First-principles data

RbBa2Ni2F9 [R3m] | r2SCAN+U | magnetic moment 0.00 μ_B/atom
Cd2Be2S3Te [R3m] | r²SCAN | calculated E_g (direct) 1.484 eV
CsMoS2O8 [P-3] | r2SCAN+U | Bader volume averaged over Cs sites 36.2 Å3 | Bader volume averaged over Mo sites 12.6 Å3 | Bader volume averaged over S sites 3.5 Å3 | Bader volume averaged over O sites 15.9 Å3
MoWSi4 [P4/mmm], (102) face | r²SCAN | surface energy 2.48 J m⁻²
EuLa3O4Cl4 [Pmm2] | r²SCAN | magnetic moment 0.50 μ_B/atom
NiPt7 [Fm-3m], (001) biaxial strain, ε = +2% | r²SCAN | mass per unit volume 19.64 g cm⁻³ | ⟨d_NN⟩ 2.751 Å | d_min(Ni–first shell) 2.751 Å | maximum first-shell Ni–neighbour separation r_max 2.814 Å | strain perpendicular to the (001) plane -2.628 %
ZrBa2S2Te2 [I4/mmm] | N12 | V/N 30.5 Å³/atom
MnPdCaGe2 [I-4m2] | r²SCAN | magnetic moment 0.73 μ_B/atom
CuPd3Ba2Sb4 [P-4m2] | r²SCAN | mass per unit volume 7.79 g cm⁻³
BaPF7 [P-1], hole carriers | r2SCAN + SOC | max. power factor/τ (T = 300 K) 12 ×10¹⁰ W/(m K² s) | max. power factor/τ (T = 600 K) 14 ×10¹⁰ W/(m K² s) | max. power factor/τ (T = 900 K) 15 ×10¹⁰ W/(m K² s)
Al3Te3I [Pnma] | r2SCAN+rVV10 | rms atomic displacement of aluminum per Cartesian direction at 0 K 0.057 Å | rms atomic displacement of tellurium per Cartesian direction at 0 K 0.043 Å | rms atomic displacement of iodine per Cartesian direction at 0 K 0.050 Å
L21 InZrNi2 | r²SCAN | dip position in the reflection spectrum 540 nm | R_min at the reflectivity dip 40 %